First-principles data

| Formula | Symmetry | System | Theory | Remark | Result |
|---|---|---|---|---|---|
| Cu1 Rh2 Sc3 | P4/mmm | - | r2SCAN | - | G 53.3 GPa; elastic modulus (E) 140 GPa; Poisson's ratio ν 0.32; theoretical density 6.70 g/cm3; K 127 GPa; universal anisotropy index A^U 0.04 |
| Au1 Ga1 Pd1 Sc1 | F$\bar{4}$3m | - | r2SCAN | - | average atomic basin volume of scandium from Bader analysis 10.1 Å³; average atomic basin volume of palladium from Bader analysis 19.7 Å³; average atomic basin volume of gold from Bader analysis 22.6 Å³; average atomic basin volume of gallium from Bader analysis 14.6 Å³ |
| Mn2Ga2S5 | P-3m1 | (0001) surface | r²SCAN+rVV10 | - | surface energy per unit area 0.1 J/m^2 |
| Au1 Si1 U1 | P$\bar{6}$m2 | - | r2SCAN | - | maximum integrated spin magnetization within an atomic sphere 2.53 μ_B |
| Au1 Br2 S2 Se4(1$\bar{1}$0) slab | P$\bar{1}$ | - | r²SCAN+rVV10 | - | WF 5.5 eV |
| YAu4Sn2 | R-3m | - | r2SCAN | - | volume-normalised absorption cross-section of a small spherical particle in water over 400–700 nm 26 μm²/μm³; volume-normalised absorption cross-section of a small spherical particle in water over 700–1350 nm 3.0 μm²/μm³ |
| Cu3 Pd1 Zn1 | C2/m | - | r2SCAN | - | hyperbolic window width 0.00 eV; mean ε2 over 800–2500 nm (interband only, no Drude term) 17 |
| GaSb | - | Mg migration by the interstitial mechanism, zinc-blende, charge +2 | HSE06 | - | energy barrier for migration in three dimensions 0.67 eV |
| PKU-5 (Al4B6O15) | - | holes | HSE06+SOC | - | thermopower at 600 K for a doping level of 1e+18 cm⁻³ 774 μV K⁻¹; thermopower at 600 K for a doping level of 1e+19 cm⁻³ 576 μV K⁻¹; thermopower at 600 K for a doping level of 1e+20 cm⁻³ 377 μV K⁻¹; thermopower at 600 K for a doping level of 1e+21 cm⁻³ 175 μV K⁻¹ |
| Mn1 Pt6 Ti1 | P4/mmm | - | r2SCAN | - | saturation magnetic polarisation J$_{s}$ 0.48 T; spin polarization P at the Fermi energy 8 % |
| Ge1 K1 O5 P1 | Pna2$_{1}$ | $\mathrm{As_{Ge}}$, 4a site at (0.25, 0.75, 0.81) | r²SCAN with HSE06 band edges | further charges may be stable | emission FWHM at 300 K for hole capture in charge state -1 0.80 eV |
| HfNi4P2 | P42/mnm | - | r2SCAN | - | average vibrational frequency of the hafnium atoms 108 cm-1; average vibrational frequency of the nickel atoms 202 cm-1; average vibrational frequency of the phosphorus atoms 332 cm-1 |
| ordered Hf$_{0.5}$Zr$_{0.5}$S$_{1.5}$Te$_{0.5}$ | Cm | +1.5% (100) biaxial strain, out-of-plane dimension fixed | rVV10 | - | elastic strain energy 4.355 meV/atom; mean in-plane stress (negative in compression) 1.821 GPa |
| K2 O5 Si2 | Cc | $\mathrm{H_{i}}$, Δμ at the growth limit of lowest defect ΔH$_{f}$ | r²SCAN with HSE06 band edges | - | defect formation energy at mid-gap 0.83 eV |
| Mn5PdPt6 | Immm | - | r2SCAN | - | Pd-site V$_{zz}$ -2.46 ×10²¹ V/m²; asymmetry parameter of the electric field gradient at Pd 0.12; size of the Pd NMR quadrupolar coupling C$_{Q}$ 39.2 MHz; highest ν$_{NQR}$(Pd) 11.7 MHz |
| Br6 In1 K2 Np1 | P2$_{1}$/c | - | r²SCAN+U | - | Np 5f orbital occupancy per atom 4.2; VBM-referenced center of mass of the occupied Np 5f partial DOS -0.57 eV; Br 4p orbital occupancy per atom 5.5; VBM-referenced center of mass of the occupied Br 4p partial DOS -2.64 eV |